DFT results

1. Nd₃Th in R3̄m, #166: r²SCAN α²F-weighted log-average phonon energy from r2SCAN 7.4 meV, λL (clean limit, r2SCAN) 75 nm, ξ_clean (r²SCAN) 36 nm, relative width of the superconducting gap distribution on the Fermi surface (r2SCAN functional) 17 %, λ⟨ω²⟩ (r2SCAN) 74 meV²
2. ScGeTe in P4/nmm, #129: r²SCAN α²F-weighted log-average phonon energy from r2SCAN 13.1 meV, λL (clean limit, r2SCAN) 48 nm, ξ_clean (r²SCAN) 134 nm, relative width of the superconducting gap distribution on the Fermi surface (r2SCAN functional) 64 %, λ⟨ω²⟩ (r2SCAN) 186 meV²